PET-OMat-S+D3(BJ) (machine-learned potential) gives Co₂SbAsS₂ (P2₁) (remark: without LO-TO splitting) a highest phonon wavenumber at q = 0 (without LO–TO splitting) of 388 1/cm.

r²SCAN predicts that Rb₂MgSiS₄ (I4̄2m) (remark: without LO-TO splitting) has a highest phonon wavenumber at q = 0 (without LO–TO splitting) of 509 1/cm.

r²SCAN+U predicts that BaFe₂(PO₄)₂ (P1) (remark: without LO-TO splitting) has a highest phonon wavenumber at q = 0 (without LO–TO splitting) of 1168 1/cm.

MACE-MPA-0 (machine-learned potential) predicts that YTiS (P4/nmm) (remark: without LO-TO splitting) has a highest phonon wavenumber at q = 0 (without LO–TO splitting) of 299 1/cm.

r²SCAN gives LaAlO₃ (Cmcm) (remark: without LO-TO splitting) a highest phonon wavenumber at q = 0 (without LO–TO splitting) of 909 1/cm.

r²SCAN gives Bi2(SO4)3 (C2/c) (remark: without LO-TO splitting) a highest phonon wavenumber at q = 0 (without LO–TO splitting) of 1200 1/cm.

r²SCAN+U gives SrMnF₅ (C2/c) (remark: without LO-TO splitting) a highest phonon wavenumber at q = 0 (without LO–TO splitting) of 630 1/cm.

PET-MAD-S 1.6+D3(BJ) (machine-learned potential) predicts that InSe (C2/m) (remark: without LO-TO splitting) has a highest phonon wavenumber at q = 0 (without LO–TO splitting) of 228 1/cm. In the lab, InSe (γ (3R), R3m) shows a highest zone-centre phonon of 225 cm⁻¹ (single crystal, A1 nonpolar mode, Raman scattering).

r²SCAN predicts that Ti₂Ge (P6₃/mmc) (on the lattice of Ti2Sn) (remark: without LO-TO splitting) has a highest phonon wavenumber at q = 0 (without LO–TO splitting) of 246 1/cm.

r²SCAN+D3(BJ) predicts that SnBrI₃ (P2₁) (remark: without LO-TO splitting) has a highest phonon wavenumber at q = 0 (without LO–TO splitting) of 254 1/cm.

PET-MAD-S 1.6 (machine-learned potential) gives In₂GaN₃ (Immm) (remark: without LO-TO splitting) a highest phonon wavenumber at q = 0 (without LO–TO splitting) of 565 1/cm.

rVV10 gives C₂₂H₁₄ (P1̄) (at 0.5 GPa) (remark: without LO-TO splitting) a highest phonon wavenumber at q = 0 (without LO–TO splitting) of 3116 1/cm.